DFT results

CaO13P3V3 (P2_1) | r2SCAN+U | minimum P–O interatomic distance 1.52 Å | minimum V–O interatomic distance 1.87 Å | minimum Ca–O interatomic distance 2.42 Å
Pnma Sb2Se3(100) on P21/c LaTaO4(100) | r2SCAN+rVV10 | work of separation per unit area 0.356 J/m^2 | minimum interfacial distance 2.07 Å | interface dipole potential 0.597 eV